Simulation summary

## InYI$_{4}$ (C2/m)
r2SCAN+SOC results
calculated band gap: 1.27 eV

## Ga$_{7}$P$_{3}$As$_{2}$Sb$_{2}$ (R3m), [11$\bar{2}$0], [0001] shear strain component = +3.6%
GGA-PBEsol results
strain energy per atom: 3.364 meV per atom
shear stress component: 1.293 GPa